Computed values

| crystal | space group | case | functional | result |
|---|---|---|---|---|
| Cs3Bi2Cl9 | P321 | (0001) surface, 9.4 Å film | PBEsol | surface energy 0.05 J/m2 |
| Ba2TaMoO6 | Fm-3m | - | HSE06 | calculated least direct gap 2.07 eV |